Simulation summary

DFT (r2SCAN) predicts that La2Ga3Ge2 in C2/m has an average QTAIM charge of La of 1.45 e, an average QTAIM charge of Ga of -0.33 e and an average QTAIM charge of Ge of -0.95 e.